Computed values

Within r2SCAN meta-GGA, MnPdAu (I4mm) is found to have a mass density of 12.49 g/cm3, a cohesive energy per atom of 3.96 eV/atom and an electronic density of states at the Fermi level N(E$_{F}$) of 0.308 per eV per atom.